Simulation summary

## AlAuCsF6 (space group C2)
SevenNet-0 (machine-learned potential) results
unit cell volume (Z = 2): 355.0 Å³
volume per atom: 19.72 Å³

## BiK3O3 (space group P2_13)
PET-OMAD-S+D3(BJ) (machine-learned potential) results
unit cell volume: 532.6 Å³
number of formula units Z: 4

## Sc2CF2 (space group R-3m)
DFT (LDA) results
unit cell volume (hexagonal axes): 183.8 Å³
number of formula units Z: 3

## CoMo3B3 (space group Cmcm)
DFT (r2SCAN) results
unit-cell volume (28 atoms): 285.0 Å³

## Rb2SnBrClI4 (space group I4mm)
DFT (PBE) results
volume of the conventional unit cell: 771.5 Å³
number of atoms in the cell: 18

## Au3Nb (space group Pmmn)
PET-OMat-S (machine-learned potential) results
cell volume (8 atoms): 142.4 Å³

## AlFe2Ho (space group P6_3/mmc)
DFT (r2SCAN) results
unit-cell volume: 388.6 Å³
number of atoms in the cell: 24

## Pd2RhNb (space group P4/mmm)
DFT (r2SCAN) results
unit-cell volume (4 atoms): 60.00 Å³

## Zr3IrCoNiAl3 (space group P-6)
SOGGA results
unit cell volume: 142.7 Å³
number of atoms in the cell: 9

## ZrHf2S4Se2 (space group P3m1)
PET-OMat-S+D3(BJ) (machine-learned potential) results
cell volume V (Z = 1): 202.4 Å³

## AlRe2B2 (space group Cmmm)
DFT (PBEsol) results
cell volume (Z = 2): 105.1 Å³

## SnGe2Sb2Te6 (space group R3m)
r²SCAN+rVV10 results
volume of the conventional unit cell (hexagonal axes): 1010 Å³
number of formula units Z: 3